SnNiBr6 (P-31c, trigonal) / HSE06 (remark: without spin-orbit coupling) / HSE06 Fermi surface complexity factor for electrons: 0.8 / smallest principal electron effective mass (HSE06): 1.22 m₀ / HSE06 electron effective mass along the heaviest direction: 1.29 m₀ / minimum same-k energy spacing from the lowest conduction band to the next near the conduction band minimum in HSE06: 0.04 eV / assured HSE06 conduction-band complexity factor: 0.8 / assured HSE06 electron DOS effective mass: 0.82 m₀
AgLaSrSTe2 (Cmcm, orthorhombic), (010) facet, 14.4 Å film / HSE06 / surface ionization energy: 4.2 eV
La6CSe3S2 (C2/m, monoclinic) / r²SCAN+rVV10 / number of electrons in occupied 5d states per La atom: 2.0 / number of electrons in occupied 4f states per La atom: 0.2 / normalized first moment of the occupied La 4f projected density of states about E_F: -2.42 eV / number of electrons in occupied 2p states per C atom: 3.1 / normalized first moment of the occupied C 2p projected density of states about E_F: -1.72 eV / number of electrons in occupied 4p states per Se atom: 4.5
Nb4Zn (C2/m) / r2SCAN / calculated band gap: 0.0 eV
fluorite-type uranium dinitride / HSE06 / calculated band gap: 1.5 eV
SnCu4P10 (R3m, rhombohedral), V(Sn), in the growth that favours it most / r²SCAN with HSE06 band edges (remark: further charges may be stable) / E_form at the VBM (q = 0): 3.19 eV / E_form at the VBM (q = -1): 3.21 eV / E_form at the VBM (q = -2): 3.30 eV
Rh5W3 (Amm2, orthorhombic), at 6 GPa / HSE06 / volume per atom: 14 Å³/atom
β-sodium ferrite / r²SCAN+U / nearest-neighbour bond length d(Fe–O): 1.87 Å / nearest-neighbour bond length d(Na–O): 2.29 Å